Simulation summary

monoclinic NbSe3 (niobium selenide) [No. 11], evaluated at temperature T = 300 K by r2SCAN+rVV10 -> median free path (heat carriers) 54 nm, median speed (heat carriers) 2.0 km/s, median lifetime (heat carriers) 23 ps
cubic HfB12(111)/hexagonal BeO(10-10) stack by r2SCAN+rVV10 -> shortest distance across 1.60 Å, interface dipole 2.58 eV
orthorhombic BeGeAsP [No. 24], conduction-band electrons by HSE06+SOC -> Seebeck coefficient at 900 K (doping 1e+18 per cm³) -624 μV/K, Seebeck coefficient at 900 K (doping 1e+19 per cm³) -427 μV/K, Seebeck coefficient at 900 K (doping 1e+20 per cm³) -242 μV/K, Seebeck coefficient at 900 K (doping 1e+21 per cm³) -109 μV/K
trigonal Na3H2F [No. 164] by r²SCAN -> nearest neighbours (Na–F) 2.33 Å, nearest neighbours (Na–H) 2.37 Å